First-principles data

crystal & space group & theory & result \\
\hline
Fe$_2$GeO$_5$ & Pnnm, No. 58 & DFT (r2SCAN) & magnetisation with spins free to turn 0.00 T; lead of the lowest order, collinear or not, over parallel spins 332 meV per magnetic atom \\
Ni2S3 & R-3c & DFT (r2SCAN) & interband ε2 (0.5 eV) 87; interband ε2 (0.75 eV) 66; interband ε2 (1 eV) 41; interband ε2 (1.25 eV) 26; interband ε2 (1.5 eV) 21; interband ε2 (2 eV) 19 \\
Ba2ZnF7 & C2/c & DFT (r2SCAN) & magnetisation 0.074 T; spin polarisation at Fermi level -100 % \\
CuCrZrS4 & Cm & DFT (r2SCAN) & calculated least direct gap 1.03 eV \\